First-principles data

## Nb6IrSb (space group Pm-3)
DFT-r2SCAN results
reflectivity (450 nm): 64 %
reflectivity (550 nm): 63 %
reflectivity (633 nm): 67 %
reflectivity (650 nm): 68 %

## MnCu7 (space group Fm-3m)
DFT-r2SCAN results
reflectivity (450 nm): 60 %
reflectivity (550 nm): 66 %
reflectivity (633 nm): 65 %
reflectivity (650 nm): 66 %

## Pd6Ge2P (space group P-62m)
DFT-r2SCAN results
reflectivity (450 nm): 53 %
reflectivity (550 nm): 60 %
reflectivity (633 nm): 59 %
reflectivity (650 nm): 58 %

## Pd3Ga (space group P4/mbm)
DFT-r2SCAN results
reflectivity (450 nm): 53 %
reflectivity (550 nm): 56 %
reflectivity (633 nm): 59 %
reflectivity (650 nm): 59 %

## ScPd9Ga2 (space group P4/mmm)
DFT-r2SCAN results
reflectivity (450 nm): 66 %
reflectivity (550 nm): 60 %
reflectivity (633 nm): 55 %
reflectivity (650 nm): 55 %

## Y3Ni2PtIn3 (space group P-62m)
DFT-r2SCAN results
reflectivity (450 nm): 55 %
reflectivity (550 nm): 53 %
reflectivity (633 nm): 47 %
reflectivity (650 nm): 48 %

## LaAcTh2As4 (space group P2/m)
r2SCAN+rVV10 results
reflectivity (450 nm): 33 %
reflectivity (550 nm): 31 %
reflectivity (633 nm): 27 %
reflectivity (650 nm): 26 %

## Pt2ZrGa (space group Cmcm)
DFT-r2SCAN results
reflectivity (450 nm): 51 %
reflectivity (550 nm): 51 %
reflectivity (633 nm): 51 %
reflectivity (650 nm): 52 %